DFT results

PET-MAD-S 1.6 (machine-learned potential) predicts that Sn2C (Imma) has a cell volume of 252.0 Å³ and a number of formula units Z of 4.

r²SCAN+rVV10 gives TiRu$_{2}$P$_{3}$ (Pmn2$_{1}$) a conventional cell volume (24 atoms) of 342.2 Å³.

DFT-LDA gives LaO$_{2}$ (C2/m) a unit cell volume (Z = 4) of 176.9 Å³ and a volume per atom of 14.74 Å³.

GGA-PBEsol gives NiGaSe$_{2}$ (P-4m2) a unit-cell volume (4 atoms) of 82.34 Å³.

r²SCAN predicts that W$_{3}$Si$_{4}$ (I4mm) has a unit-cell volume of 196.7 Å³, a number of formula units Z of 2 and a volume per atom of 14.05 Å³.

HSE predicts that Co$_{2}$P$_{2}$O$_{7}$ (C2/m) has a unit cell volume of 239.6 Å³, a number of atoms in the cell of 22 and a volume per atom of 10.89 Å³.

r²SCAN+rVV10 gives NaIrBi (I4/mmm) a volume of the unit cell (12 atoms) of 265.0 Å³.

GGA-PBEsol predicts that Al4PAs2Sb (Cm) has a volume of the conventional unit cell of 383.4 Å³ and a number of atoms in the cell of 16.

MACE-MPA-0 (machine-learned potential) predicts that TiSi$_{2}$S$_{6}$ (P-31m) has a unit-cell volume (Z = 1) of 158.1 Å³.

HSE gives YScCS (P-6m2) a volume of the unit cell (8 atoms) of 137.1 Å³.

LAK gives Rb2MgI4 (I4/mmm) a conventional cell volume of 619.3 Å³, a number of atoms in the cell of 14 and a volume per atom of 44.23 Å³.

r²SCAN gives B1 HoP a cell volume of 179.0 Å³ and a number of atoms in the cell of 8.

r²SCAN+rVV10 predicts that MgGe$_{2}$Se$_{2}$ (P-3m1) has a unit cell volume of 117.4 Å³ and a number of formula units Z of 1.

r²SCAN gives Ba2Sr3O(O2)4 (C2/m) a unit cell volume of 439.6 Å³, a number of formula units Z of 2 and a volume per atom of 15.70 Å³.

r²SCAN gives BaCuP (P-6m2) a unit cell volume (Z = 5) of 349.1 Å³.

GGA-PBEsol gives SmYO2F2 (R3m) a volume of the conventional unit cell (hexagonal axes, Z = 3) of 241.0 Å³.